Be1 S4 Zn3 in I-42m was studied in r2SCAN, where its Fröhlich polaron constant α of conduction electrons equals 0.573, its binding energy of the electron polaron equals 27 meV, its m*_pol (electron) equals 0.27 m₀, its hole Fröhlich coupling constant equals 1.03 and its h⁺ polaron binding energy equals 49 meV.